{"compound": "KMgAs", "space_group": "P4/nmm", "method": "r2SCAN", "cell volume (6 atoms) [Å³]": 160.6}
{"compound": "RbNb₅O₁₃", "space_group": "Immm", "method": "r2SCAN", "unit cell volume [Å³]": 2417, "number of formula units Z": 8}
{"compound": "Nb₂Al", "space_group": "I4/mcm", "method": "mBEEF", "volume of the unit cell [Å³]": 204.3, "number of formula units Z": 4}
{"compound": "D019 Ti₃In", "space_group": "P6₃/mmc", "method": "PET-OMat-S (machine-learned potential)", "volume of the unit cell [Å³]": 145.5, "number of formula units Z": 2, "volume per atom [Å³]": 18.19}
{"compound": "Hg₃Zn₂Se₅", "space_group": "Cm", "method": "AM05", "volume of the conventional unit cell (20 atoms) [Å³]": 522.1}
{"compound": "La2FeSnS6", "space_group": "Fm-3m", "method": "PBEsol", "volume of the conventional unit cell [Å³]": 830.5, "number of formula units Z": 4}
{"compound": "SnSbSe", "space_group": "Pmn21", "method": "PET-MAD-S 1.6 (machine-learned potential)", "unit cell volume [Å³]": 185.4, "number of formula units Z": 2}
{"compound": "vanadium disilicide", "space_group": "Fddd", "method": "r2SCAN+rVV10", "volume of the conventional unit cell (Z = 8) [Å³]": 299.3}